Simulation summary

Within r2SCAN, uranium cobalt boride (UCoB4) (space group Pbam, orthorhombic) is found to have a largest sphere-integrated spin magnetic moment of 1.52 μ_B and an energy change from the most favourable altermagnetic order to the most favourable competing order of -24 meV per magnetic atom.
Within PBEsol, a (110)-oriented surface of Mg-Zr-Pt-Pd compound MgZrPtPd (space group F-43m, cubic) (13.7 Å slab) (remark: doubtful) is found to have an electronic DOS in a window of about ±0.2 eV centered on the Fermi energy of 0.654 states/eV per atom.
ordered SnTe0.75S0.25 (space group Pmn21, orthorhombic) was studied in r2SCAN+rVV10, where its Vzz(S) equals 1.77 ×10²¹ V/m², its EFG asymmetry parameter η at the S site equals 0.37, its S NQCC (absolute value) equals 2.98 MHz and its highest zero-field quadrupole resonance frequency of the S nuclei equals 1.52 MHz.
A (001)-oriented surface of tetrarooseveltite (BiAsO4) (outermost layer 2 O, subsurface BiAs, from the bulk band edges) was studied in r2SCAN, where its conduction band minimum below the vacuum level equals 4.23 eV.
the Ta-Ir-Ni compound TaIrNi (space group P63/mmc, hexagonal) was studied in HISS (remark: without LO-TO splitting), where its ω_max(Γ) equals 250 1/cm.
the V-Pt-In compound V6PtIn (space group Pm-3, cubic) was studied in r2SCAN, where its incompressibility equals 152 GPa.
Within r2SCAN+rVV10 with HSE06 band edges, Er on Cd's site in Ag2CdSnS4 (space group Pc) (in the growth that favours it most) is found to have a formation energy in the +1 charge state with the Fermi level at the valence band maximum of 0.14 eV, a formation energy in the 0 charge state with the Fermi level at the valence band maximum of 1.70 eV and a formation energy in the -1 charge state with the Fermi level at the valence band maximum of 3.33 eV.
Within WC, Hf2C (space group P-3m1) (on the lattice of Ta2C) is found to have an electronic DOS in a window of about ±0.2 eV centered on the Fermi energy of 0.548 states/eV per atom and a mean carrier speed at the Fermi energy of 3.584 10⁵ m/s.
Within r2SCAN, the Eu-In-Cd compound Eu2In6Cd (space group P-3m1, trigonal) is found to have an elastic modulus C13 of 33.39 GPa, an elastic modulus C33 of 69.15 GPa, an elastic modulus C44 of 17.40 GPa, a maximum local spin moment of 6.999 μ_B, a ν_VRH of 0.332 and a longitudinal wave velocity of the polycrystalline aggregate of 3.005 km s⁻¹.
francium potassium arsenide (FrK2As) (space group Fm-3m, cubic) was studied in r2SCAN+D4, where its average electron effective mass equals 0.14 m0.
PdSbAs (space group Pmn21, orthorhombic) (-0.8% (001) biaxial strain) was studied in SevenNet-0 (machine-learned potential) (remark: doubtful: it relaxed to a cell whose proportions differ from the given one's by over 8%; without LO-TO splitting), where its ω_max(Γ) equals 189 1/cm.
Within r2SCAN, Ba3InAlSn2 (space group Imm2) is found to have a D(EF) of 0.36 per eV per atom.